Calculated properties

formula & symmetry & theory & remark & result \\
\hline
Fe$_{2}$NiAl$_{3}$ & Pmmm & r²SCAN & - & unit cell volume (Z = 1) 74.46 Å³; volume per atom 12.41 Å³ \\
Tl$_{2}$HSI & P4mm & LDA & - & unit cell volume 129.9 Å³; number of atoms in the cell 5; volume per atom 25.97 Å³ \\
Cd$_{4}$Te$_{3}$S & Pm$\bar{3}$m & SCAN & - & unit cell volume 207.7 Å³; number of formula units Z 1 \\
Ni3Ga2Se2 & R-3m & PET-OMat-S (machine-learned potential) & - & unit cell volume (hexagonal axes) 329.7 Å³; number of formula units Z 3; volume per atom 15.70 Å³ \\
orthorhombic silicon diphosphide & Pnma & r2SCAN+rVV10 & - & unit cell volume (24 atoms) 493.6 Å³ \\
Nb$_{2}$SnB & P6$_{3}$/mmc & GGA-PBEsol & - & unit cell volume 128.4 Å³; number of formula units Z 2 \\
Bi (elemental bismuth) & P4/nmm & rSCAN & - & unit cell volume (2 atoms) 69.02 Å³ \\
BiSbSTe2 & R3m & PBEsol+D3(BJ) & - & unit cell volume (hexagonal axes) 415.4 Å³; number of atoms in the cell 15 \\
cubic potassium trifluoromanganate & - & rVV10 & - & unit cell volume 74.35 Å³; number of atoms in the cell 5 \\
Nb2Ti3Ir & R-3m & HSE & - & unit cell volume (hexagonal axes, 18 atoms) 301.8 Å³; volume per atom 16.77 Å³ \\
Nb3Ru4In & R-3m & vdW-DF3-opt2 & - & unit cell volume (hexagonal axes) 380.9 Å³; number of atoms in the cell 24 \\
Mg$_{2}$AsN$_{3}$ & Cmc2$_{1}$ & r²SCAN & - & unit cell volume 287.3 Å³; number of formula units Z 4; volume per atom 11.97 Å³ \\
FeB (iron monoboride) & Pnma & GGA-PBEsol & - & unit cell volume 61.87 Å³; number of formula units Z 4 \\
Cs$_{2}$YPaSe$_{4}$ & P2/m & r2SCAN+rVV10 & - & unit cell volume (Z = 1) 259.6 Å³; volume per atom 32.45 Å³ \\
Nb$_{7}$Ru & Im$\bar{3}$m & MACE-MPA-0 (machine-learned potential) & - & unit cell volume (Z = 2) 279.7 Å³ \\
BaZn2O3 & Immm & rigid-ion Morse (force field) & doubtful: it relaxed to a cell whose proportions differ from the given one's by over 8% & unit cell volume 154.6 Å³; number of formula units Z 2; volume per atom 12.88 Å³ \\
HfTi$_{2}$GeO$_{8}$ & Immm & HSE & - & unit cell volume 254.7 Å³; number of atoms in the cell 24 \\
InScAl$_{2}$Sb$_{4}$ & I$\bar{4}$ & r²SCAN & - & unit cell volume (Z = 2) 519.5 Å³ \\
Gd$_{2}$Au$_{2}$In & P4/mbm & PET-OMat-S (machine-learned potential) & - & unit cell volume 247.1 Å³; number of formula units Z 2 \\
ScAuZn$_{2}$ & Fm$\bar{3}$m & PET-OMAD-S (machine-learned potential) & - & unit cell volume (16 atoms) 251.9 Å³ \\
SrSbO$_{2}$Cl & Cmcm & r2SCAN+rVV10 & - & unit cell volume 368.2 Å³; number of atoms in the cell 20; volume per atom 18.41 Å³ \\
Al$_{4}$P$_{3}$As & R$\bar{3}$m & SCAN+rVV10 & - & unit cell volume (hexagonal axes) 394.8 Å³; number of formula units Z 3 \\
fcc Ir & Fm-3m & GGA-PBEsol & - & unit cell volume 56.19 Å³; number of atoms in the cell 4 \\
WS$_{3}$ (tungsten(VI) sulfide) & P4/ncc & rev-vdW-DF2 & - & unit cell volume (16 atoms) 387.2 Å³; volume per atom 24.20 Å³ \\